crystal & space group & method & remark & result \\
\hline
YScInN3 & Imm2, No. 44 & PET-OMat-S (machine-learned potential) & - & unit cell volume (12 atoms) 157.6 Å³ \\
CrPt2 & Cmcm, No. 63 & PBEsol & - & unit cell volume 169.7 Å³; number of atoms in the cell 12 \\
Ta2Nb2C3Sb2 & P-3m1, No. 164 & r2SCAN & - & unit cell volume 144.6 Å³; number of formula units Z 1 \\
cubic diamond (C) & - & N12 & - & unit cell volume 44.10 Å³; number of atoms in the cell 8 \\
CoSnO3 & R-3, No. 148 & CHGNet 0.3.0 (machine-learned potential) & - & unit-cell volume (hexagonal axes) 352.2 Å³; number of atoms in the cell 30 \\
RbY3In2Se6 & P-1, No. 2 & r2SCAN+rVV10 & - & cell volume (12 atoms) 350.0 Å³ \\
PdCoAu6 & I4/mmm, No. 139 & PET-OMat-S (machine-learned potential) & - & unit cell volume (16 atoms) 269.9 Å³; volume per atom 16.87 Å³ \\
Cs3Y3USe8 & R-3m, No. 166 & r2SCAN+rVV10 & - & unit-cell volume (hexagonal axes) 1529 Å³; number of atoms in the cell 45; volume per atom 33.97 Å³ \\
MgZnO2 & P-4m2, No. 115 & PET-OMat-S (machine-learned potential) & - & volume of the conventional unit cell 49.24 Å³; number of formula units Z 1 \\
Sc3MgIn & Cmcm & r2SCAN & - & conventional cell volume (20 atoms) 461.2 Å³ \\
RbNbI6 & R-3, No. 148 & LDA & - & conventional cell volume (hexagonal axes, Z = 3) 861.8 Å³; volume per atom 35.91 Å³ \\
CuIn3Sb3 & Fmm2, No. 42 & PET-OMat-S (machine-learned potential) & doubtful: it relaxed to a cell whose proportions differ from the given one's by over 8% & volume of the unit cell (Z = 4) 705.9 Å³ \\
CaMg2Ir & Cmcm & r2SCAN & - & unit cell volume 352.6 Å³; number of formula units Z 4 \\
BaCuCrTe3 & P21/m & PBEsol & - & volume of the unit cell (Z = 2) 324.2 Å³ \\
KNaBeH4 & P63, No. 173 & r2SCAN & - & volume of the conventional unit cell (Z = 2) 195.4 Å³ \\
Rh2AuZn3 & Cmmm, No. 65 & PBEsol & - & volume of the unit cell (12 atoms) 164.9 Å³ \\
Cu2FeSiSe4 & Pmn21 & r2SCAN & - & unit cell volume 337.8 Å³; number of formula units Z 2; volume per atom 21.11 Å³ \\
YTlSe2 & R-3m, No. 166 & PBEsol & - & unit cell volume (hexagonal axes, 12 atoms) 333.2 Å³ \\
MnFeCo3Ni3 & R-3m, No. 166 & WC & - & conventional cell volume (hexagonal axes, 24 atoms) 255.8 Å³ \\
ScOF & R-3m & r2SCAN+rVV10 & - & volume of the unit cell (hexagonal axes, Z = 6) 193.0 Å³ \\
MgZn3S4 & P3m1, No. 156 & vdW-DF-cx & - & unit-cell volume (8 atoms) 162.9 Å³ \\
Ag2SnSe3 & Cmc21, No. 36 & r2SCAN & - & unit cell volume 669.4 Å³; number of atoms in the cell 24 \\
ThAu2Al2 & I4/mmm, No. 139 & r2SCAN & - & volume of the conventional unit cell 203.6 Å³; number of formula units Z 2; volume per atom 20.36 Å³ \\
InGa2P3 & I-4m2 & CAM-B3LYP & - & volume of the conventional unit cell 258.3 Å³; number of atoms in the cell 12 \\